Simulation summary

* Y₆CoTe₂ (Amm2): r²SCAN+rVV10 logarithmic volume derivative of the magnetic moment 1.53, incompressibility K 59.5 GPa
* MnPdCu₆ (P6̄m2): r²SCAN logarithmic volume derivative of the magnetic moment 0.20, incompressibility K 153 GPa
* ScMnNiP₂ (I4̄m2): r²SCAN logarithmic volume derivative of the magnetic moment 1.41, incompressibility K 133 GPa
* Ni₂VTeSe₂ (P2₁/m): r²SCAN+rVV10 logarithmic volume derivative of the magnetic moment 2.16, incompressibility K 25.5 GPa
* La₅IrGe₂N (Cmc2₁): r²SCAN logarithmic volume derivative of the magnetic moment 8.37, incompressibility K 57.0 GPa
* La₂YGa₄ (Immm): r²SCAN logarithmic volume derivative of the magnetic moment 1.70, incompressibility K 56.8 GPa
* Ba4Nb3VO12 (Im-3m): r²SCAN+U logarithmic volume derivative of the magnetic moment 1.56, incompressibility K 158 GPa
* Hf₂Fe₃Ge (R3̄m): r²SCAN logarithmic volume derivative of the magnetic moment 1.62, incompressibility K 156 GPa
* YSc5Mg4 (P4/mmm): r²SCAN logarithmic volume derivative of the magnetic moment 0.65, incompressibility K 50.1 GPa
* FeRhF (P2/m): r²SCAN logarithmic volume derivative of the magnetic moment 0.29, incompressibility K 126 GPa
* BiMnCr₂O₈ (Cmmm): r²SCAN+U logarithmic volume derivative of the magnetic moment 0.59, incompressibility K 209 GPa
* Ti₂MnFeIr₂Ga₂ (P4̄m2): r²SCAN logarithmic volume derivative of the magnetic moment 1.68, incompressibility K 169 GPa
* GdCo₉Si₂ (I4₁/amd): r²SCAN logarithmic volume derivative of the magnetic moment 0.84, incompressibility K 149 GPa
* CuPtF₆ (P1̄): r²SCAN logarithmic volume derivative of the magnetic moment 0.02, incompressibility K 42.9 GPa
* V₂Ru₃Si (Cmmm): r²SCAN logarithmic volume derivative of the magnetic moment 3.82, incompressibility K 263 GPa
* Hf₄Fe₄Ge₇ (I4/mmm): r²SCAN logarithmic volume derivative of the magnetic moment 1.73, incompressibility K 140 GPa
* NbFeRuPt (Pmmm): r²SCAN logarithmic volume derivative of the magnetic moment 1.15, incompressibility K 236 GPa
* Fe₃Ir₁₃ (Amm2): r²SCAN logarithmic volume derivative of the magnetic moment 0.80, incompressibility K 320 GPa
* Zr₆MnAs₂ (P6̄2m): r²SCAN logarithmic volume derivative of the magnetic moment 1.81, incompressibility K 113 GPa
* Ti₈CoPd₃ (P4/mmm): r²SCAN logarithmic volume derivative of the magnetic moment 2.17, incompressibility K 148 GPa
* SrCr₄Se₈ (R3̄m): r²SCAN+rVV10 logarithmic volume derivative of the magnetic moment 0.24, incompressibility K 35.9 GPa
* Ba₆PdAg (P3̄1c): r²SCAN logarithmic volume derivative of the magnetic moment 0.04, incompressibility K 12.2 GPa
* FeRh4Al3 (P4/mmm): r²SCAN logarithmic volume derivative of the magnetic moment 0.42, incompressibility K 215 GPa
* Fe₆Ga (R3̄m): r²SCAN logarithmic volume derivative of the magnetic moment 0.56, incompressibility K 174 GPa